Simulation summary

compound, symmetry, system, experiment, method, remark, enthalpy of formation [eV per atom]
monoclinic indium gallium fluoride In₂GaF₈, C2/m, -, -, DFT (r2SCAN), -, -2.7
K3LiP2O7, C2221, -, -, DFT (r2SCAN), -, -2.5
monoclinic cesium titanium niobium antimonide CsTi₂Nb₄Sb₆, C2/m, -, -, r²SCAN+rVV10, -, -0.4
orthorhombic tungsten ruthenium nitride WRu₃N₄, Pmm2, -, -, DFT-PBEsol, -, 0.2
SrPd2Zn3, Cmcm, -, -, DFT (r2SCAN), -, -0.5
monoclinic cerium erbium sulfide CeEr₃S₆, P2₁/m, -, -, DFT (r2SCAN), -, -2.4
orthorhombic barium copper oxide BaCu₃O₄, Cmmm, -, -, DFT (r2SCAN), -, -1.3
half-Heusler YNiBi, F-43m, -, -, DFT (r2SCAN), -, -0.8
Ti2Rh5Sn, Pbam, -, -, DFT (r2SCAN), -, -0.8
trigonal CaMg₂Bi₂ intermetallic, P3̄m1, -, -, DFT (r2SCAN), -, -0.7
monoclinic BaPdSe₂O₆, C2/c, -, -, SevenNet-l3i5 (machine-learned potential), -, -1.3
monoclinic scandium aluminum gallium nitride Sc₂AlGaN₄, Pm, "superlattice, 2/2 stacking", -, DFT (r2SCAN), -, -1.5
CaCl2-type CaBr2, Pnnm, -, formation enthalpy -682.8 kJ/mol, SCAN, -, -2.3
trigonal cesium lithium ruthenium chloride Cs₂LiRuCl₆, P3̄m1, -, -, r²SCAN+rVV10, -, -1.8
cubic LaCu₄In intermetallic, F4̄3m, -, -, DFT (LDA), -, -0.2
CeRuC2, Cmcm, -, -, DFT (r2SCAN), -, -0.3
orthorhombic Mo₄Ag₃ intermetallic, Fmmm, -, -, BEEF-vdW, doubtful: it includes the strain energy of another functional's geometry, 0.5
triclinic Te₂S₃Cl, P1̄, -, -, r²SCAN+rVV10, -, -0.1
triclinic zirconium titanium tungsten carbide Zr₂₇Ti₂₆WC₅₄, P1̄, -, -, DFT (r2SCAN), -, -0.9
monoclinic BaCa₃Zn₂N₂As₂, Pm, -, -, PET-OMat-S (machine-learned potential), -, -0.8
monoclinic MnCoNi₂ intermetallic, C2/m, -, -, DFT-PBEsol, -, 0.1
monoclinic strontium erbium bismuth oxide Sr₂ErBiO₆, P2₁/c, -, -, DFT (r2SCAN), -, -2.7
TiTaAlC, P-6m2, -, -, DFT (r2SCAN), -, -0.7
Ca3Fe7Si6O24, P1, -, -, r²SCAN+U, -, -2.6
rhombohedral nickel iron gallium oxide Ni₂Fe₃GaO₈, R3m, -, -, r²SCAN+U, -, -1.6
cubic lead cadmium oxide Pb₃CdO₄, P4̄3n, -, -, DFT (r2SCAN), -, -0.9
Zn2GeO4, P4122, -, -, DFT (r2SCAN), -, -1.8
cubic magnesium manganese oxide Mg₃MnO₄, Pm3̄m, -, -, r²SCAN+U, -, -2.7
hexagonal iridium boride Ir₂B, P6₃/mmc, -, -, DFT (r2SCAN), -, -0.2
hexagonal Mo₂BSi, P6₃/mmc, -, -, DFT-PBEsol, -, -0.4
orthorhombic tungsten molybdenum gold silicide W₂MoAu₂Si₅, Pmmn, -, -, DFT (r2SCAN), -, -0.3
triclinic LiFe(AsO₄)(OH), P1̄, -, -, r²SCAN+U, -, -1.7